First-principles data

## Fr2AgF4 (space group Cmce)
r2SCAN results
calculated band gap: 0.85 eV

## Rb3ReO5 (space group P-1, triclinic), (10-1) surface plane
r2SCAN results
surface energy: 0.19 J/m2

## Ru5Ir (space group P-62m, hexagonal)
PBEsol results
lowest optical phonon at the zone centre (negative if imaginary): 165.0 cm⁻¹
resistivity from phonons at 300 K (in the basal plane): 8.680 μΩ cm
resistivity from phonons at 300 K (along c): 6.502 μΩ cm
electron-phonon coupling constant λ: 0.431
electrons' mean free path at 300 K: 8.014 nm

## Li2Ni2(SO4)3 (space group C2/c, monoclinic)
r2SCAN+U results
largest altermagnetic splitting: 0.13 eV
mean altermagnetic splitting: 0.016 eV
lead of the best altermagnetic order over the best other: 0.1 meV per magnetic atom

## 4H-SiC(000-1)–VSi2 interface
r2SCAN with HSE06 band edges results
remark: this method failed its lab check
electron barrier: 1.57 eV
hole barrier: 1.57 eV

## WMoRu2 (space group P4/mmm)
HSE06 results
calculated band gap: 0.00 eV

## Sr2PdSn6 (space group P-3m1, trigonal)
r2SCAN results
energy of formation: -0.48 eV/atom

## Cs2GeI2Cl4 (space group I4/mmm, tetragonal)
r2SCAN+rVV10 results
energy of formation: -1.46 eV/atom